| crystal | symmetry | theory | remark | net magnetic moment [μB/formula unit] |
|---|---|---|---|---|
| AmO2 | #136 | HSE06 | another spin order may be lower | 5.00 |
| NdZr2Mn6Si6 | I4/mmm | r2SCAN | 4f moments left out; the magnetic order is undecided | 4.3 |
| BiCa2MnTe4 | #74 | r2SCAN | the magnetic order is undecided | 0.00 |
| Mg2NiSn | #225 | r2SCAN+rVV10 | - | 0.00 |
| HKO6Os2 | #5 | r2SCAN+rVV10 | - | 0.00 |
| Co3Se4Ti | #81 | r2SCAN+rVV10 | - | 0.00 |
| HgIn2S4 | R3m | r2SCAN+rVV10 | - | 0.00 |
| O3RbV | #57 | r2SCAN | - | 0.00 |